Calculated properties

Within r2SCAN shifted to the HSE06 gap, barium tungsten nitride (BaWN3) [P2] is found to have a long-wavelength refractive index of 2.61, an electronic contribution to the dielectric constant of 6.79, a refractive index at 589 nm of 3.39, an optical birefringence (λ → ∞) of 0.655, a Δn at 589 nm of 2.029 and an absorption threshold for vertical transitions at α = 1 μm⁻¹ of 2.11 eV.